{"formula": "Sc2PdSi2", "sg": "C2/m", "xc": "r2SCAN", "elastic stiffness C44 [GPa]": 73.0, "elastic stiffness C55 [GPa]": 75.2, "elastic stiffness C66 [GPa]": 76.4, "elastic stiffness C15 [GPa]": 6.0, "elastic stiffness C25 [GPa]": 4.3, "elastic stiffness C35 [GPa]": 6.7}
{"formula": "Mn3Nd2Sb4S12", "sg": "#2", "xc": "r2SCAN", "elastic stiffness C24 [GPa]": 2.1, "elastic stiffness C25 [GPa]": -5.2, "elastic stiffness C26 [GPa]": -5.4, "elastic stiffness C34 [GPa]": 2.4, "elastic stiffness C35 [GPa]": -4.9, "elastic stiffness C36 [GPa]": -3.0}
{"formula": "Ni3CaGe2", "sg": "#194", "xc": "r2SCAN", "elastic stiffness C11 [GPa]": 197, "elastic stiffness C12 [GPa]": 136, "elastic stiffness C13 [GPa]": 46.0, "elastic stiffness C33 [GPa]": 143, "elastic stiffness C44 [GPa]": 44.1}
{"formula": "LaFe2SiN", "sg": "Cmcm", "xc": "r2SCAN", "elastic stiffness C11 [GPa]": 207, "elastic stiffness C12 [GPa]": 85.4, "elastic stiffness C13 [GPa]": 93.4, "elastic stiffness C22 [GPa]": 274, "elastic stiffness C23 [GPa]": 51.2, "elastic stiffness C33 [GPa]": 229}
{"formula": "Pd6Y2As3", "sg": "#189", "xc": "r2SCAN", "elastic stiffness C11 [GPa]": 179, "elastic stiffness C12 [GPa]": 112, "elastic stiffness C13 [GPa]": 96.7, "elastic stiffness C33 [GPa]": 166, "elastic stiffness C44 [GPa]": 36.6}
{"formula": "Rb2BiMoO8P", "sg": "#73", "xc": "r2SCAN", "elastic stiffness C44 [GPa]": 10.0, "elastic stiffness C55 [GPa]": 8.8, "elastic stiffness C66 [GPa]": 24.0}
{"formula": "C10H7N5O2", "sg": "#9", "xc": "r2SCAN+rVV10", "elastic stiffness C46 [GPa]": 5.3}
{"formula": "Pd6MgY", "sg": "#123", "xc": "r2SCAN", "elastic stiffness C11 [GPa]": 168, "elastic stiffness C12 [GPa]": 119, "elastic stiffness C13 [GPa]": 126, "elastic stiffness C33 [GPa]": 164, "elastic stiffness C44 [GPa]": 71.7, "elastic stiffness C66 [GPa]": 65.0}
{"formula": "Ge3Sb2O9", "sg": "#176", "xc": "r2SCAN+rVV10", "elastic stiffness C11 [GPa]": 105, "elastic stiffness C12 [GPa]": 12.4, "elastic stiffness C13 [GPa]": 27.1, "elastic stiffness C33 [GPa]": 61.7, "elastic stiffness C44 [GPa]": 23.1}
{"formula": "AlScGe", "sg": "#63", "xc": "r2SCAN", "elastic stiffness C44 [GPa]": 53.0, "elastic stiffness C55 [GPa]": 51.7, "elastic stiffness C66 [GPa]": 82.2}
{"formula": "GaInZnTe2Se2", "sg": "#1", "xc": "r2SCAN+rVV10", "elastic stiffness C11 [GPa]": 52.4, "elastic stiffness C12 [GPa]": 24.9, "elastic stiffness C13 [GPa]": 31.6, "elastic stiffness C22 [GPa]": 53.3, "elastic stiffness C23 [GPa]": 30.6, "elastic stiffness C33 [GPa]": 56.2}
{"formula": "Fe2YLaSi4", "sg": "#6", "xc": "r2SCAN", "elastic stiffness C46 [GPa]": -0.1}